Calculated properties

When inverse perovskite Sc₃AlN is calculated with r²SCAN, quasi-harmonic to first order, at constant pressure, with the electrons' part, if any, the heat capacity at constant pressure at 300 K by r2SCAN is 109.0 J/(mol K). We ran r²SCAN, quasi-harmonic to first order, at constant pressure on Li1 Nb1 Te2 (space group P6₃/mmc) and found that its heat capacity at constant pressure at 300 K by r2SCAN is 96.0 J/(mol K). We ran r²SCAN+rVV10, quasi-harmonic to first order, at constant pressure on Ba(OH)₂·H₂O (space group Pm) and found that its heat capacity at constant pressure at 300 K by r2SCAN is 118.4 J/(mol K). We ran r²SCAN, quasi-harmonic to first order, at constant pressure, with the electrons' part, if any on B3 beryllium selenide (BeSe) and found that its heat capacity at constant pressure at 300 K by r2SCAN is 40.0 J/(mol K). When Ge1 Ni4 Si3 Ta4 (space group Pm) is calculated with r²SCAN, quasi-harmonic to first order, at constant pressure, with the electrons' part, if any, the heat capacity at constant pressure at 300 K by r2SCAN is 276 J/(mol K). When β-lutetium disilicate (Lu2Si2O7) is calculated with r²SCAN, quasi-harmonic to first order, at constant pressure, the heat capacity at constant pressure at 300 K by r2SCAN is 188 J/(mol K). We ran r²SCAN+rVV10, quasi-harmonic to first order, at constant pressure on Cl4 La2 O2 Zn1 (space group P-4m2) and found that its heat capacity at constant pressure at 300 K by r2SCAN is 205.2 J/(mol K). When HoAl2 (space group Fd-3m) is calculated with r²SCAN, quasi-harmonic to first order, at constant pressure, with the electrons' part, if any, the heat capacity at constant pressure at 300 K by r2SCAN is 70.5 J/(mol K). When filled skutterudite LaOs4P12 (space group Im-3) is calculated with r²SCAN, quasi-harmonic to first order, at constant pressure, with the electrons' part, if any, the heat capacity at constant pressure at 300 K by r2SCAN is 367 J/(mol K). We ran r²SCAN, quasi-harmonic to first order, at constant pressure on potassium tricyanomethide (KC4N3) (space group R-3c) and found that its heat capacity at constant pressure at 300 K by r2SCAN is 137.6 J/(mol K). We ran r²SCAN, quasi-harmonic to first order, at constant pressure, with the electrons' part, if any on Ba2MgSi2O7 (space group C2/c) and found that its heat capacity at constant pressure at 300 K by r2SCAN is 215 J/(mol K). We ran r²SCAN, quasi-harmonic to first order, at constant pressure, with the electrons' part, if any on B4 Gd1 Nd3 O12 (space group Pm) and found that its heat capacity at constant pressure at 300 K by r2SCAN is 340 J/(mol K). When B2 Co5 Mg2 Si1 (space group P4/mbm) is calculated with r²SCAN, quasi-harmonic to first order, at constant pressure, with the electrons' part, if any, the heat capacity at constant pressure at 300 K by r2SCAN is 207 J/(mol K). When tetragonal LaC2 (space group I4/mmm) is calculated with r²SCAN, quasi-harmonic to first order, at constant pressure, the heat capacity at constant pressure at 300 K by r2SCAN is 60.0 J/(mol K). When In1 Na1 (space group Fd-3m) is calculated with r²SCAN, quasi-harmonic to first order, at constant pressure, with the electrons' part, if any, the heat capacity at constant pressure at 300 K by r2SCAN is 51.2 J/(mol K). When Ba1 Bi1 Cl1 O2 (space group Cmcm) is calculated with r²SCAN, quasi-harmonic to first order, at constant pressure, the heat capacity at constant pressure at 300 K by r2SCAN is 113.5 J/(mol K).